Computed values

* Cd$_{8}$TeSe$_{4}$S$_{3}$ (Cm): GGA-PBEsol electron effective mass 0.07 m0
* ScIrCoIn (F-43m): RPA@PBEsol (remark: doubtful: it includes the strain energy of another functional's geometry) enthalpy of formation -0.49 eV/atom
* Mg$_{4}$RhPd$_{2}$Au intermetallic (R-3m), Au$_\text{Rh}^{0}$ defect, 32-site supercell, all Δμ = 0 relative to the elemental phases: HSE (remark: doubtful: it includes the strain energy of another functional's geometry) formation enthalpy 0.11 eV
* K$_{3}$AgF$_{6}$ (potassium silver fluoride) (P2$_{1}$/c): r2SCAN shifted to the HSE06 gap long-wavelength limit of the optical refractive index n$_{∞}$ 1.56, high-frequency dielectric constant 2.42, refractive index n (λ = 589 nm) 1.59, long-wavelength Δn 0.008, birefringence at 589 nm 0.011, Abbe's number 18
* Li$_{2}$Sr$_{4}$Cd$_{3}$P$_{6}$ (lithium strontium cadmium phosphide) (Cmcm): HSE calculated band-gap energy 1.33 eV
* Na$_{14}$Mg$_{2}$O$_{9}$ (sodium magnesium oxide) (P-3): r²SCAN cell volume per atom 13.8 Å³/atom
* ZnNi3 (I4/mmm), on the lattice of NbNi3: PBEsol+DMFT largest screened d-shell local moment in the paramagnetic phase 0.272 Bohr magnetons, maximum short-time (τ = 0) d-shell moment 1.001 Bohr magnetons, quasiparticle mass enhancement factor m*/m$_{b}$ 2.172
* K2Te3 (Pnma), at 300 K: r2SCAN+rVV10 phonon thermal conductivity in the a direction inside one 100 nm grain 0.47 W/m-K, b-axis κ$_{ph}$ within one 100 nm crystallite 0.42 W/m-K, lattice thermal conductivity κ$_{L}$ of an individual 100 nm crystallite along the c axis 0.48 W/m-K